Calculated properties

CrFeSTe (P3m1) by GGA-PBEsol -> unit cell volume (Z = 1) 64.67 Å³, volume per atom 16.17 Å³
Sr₂NbMoO₆ (strontium niobium molybdenum oxide) (P2₁/c) by r²SCAN -> unit cell volume (20 atoms) 258.4 Å³
ordered HgSe₀.₈Te₀.₂ (P3m1) by r²SCAN -> unit cell volume 618.0 Å³, number of atoms in the cell 20, volume per atom 30.90 Å³
Sr₂ZrPbO₆ (strontium zirconium lead oxide) (P2₁/c) by r²SCAN -> unit cell volume (Z = 2) 286.4 Å³